DFT results

At the r²SCAN+rVV10 level, tetragonal LiIn₃As₂S₂ (P4̄m2) shows a magnetic moment of 0.0 μB per atom.
According to r²SCAN, monoclinic RbK(O₂)₃ (C2/m) has a magnetic moment of 0.0 μB per atom.